crystal, symmetry, functional, net magnetic moment per formula unit [μB]
K2EuTa2O7, I4/mmm, DFT-r2SCAN, 0.00
Ba2S5W, No. 63, DFT-r2SCAN, 0.00